According to OFR2, a substitutional lead impurity at the silver site in tetragonal MnCu2AgSe4 in I-42m (1 in 4) (remark: doubtful: it includes the strain energy of another functional's geometry) has a substitution energy of -0.82 eV. At the r2SCAN+D3(BJ)-ATM level, Cs substituting for Ba in BaSF in C2/m (1 in 8) shows a substitution energy of 3.70 eV. At the DFT (PBEsol) level, Ca substituting for Cu (site 1 of 5) in Cu2WO4 in P-1 (1 in 8) shows a substitution energy of -4.11 eV. According to PET-OMAD-S (machine-learned potential), a substitutional scandium impurity at the calcium site (next to 4 As and 6 Pt) in orthorhombic PtCaAs in Pmc21 (1 in 8) has a substitution energy of -0.36 eV.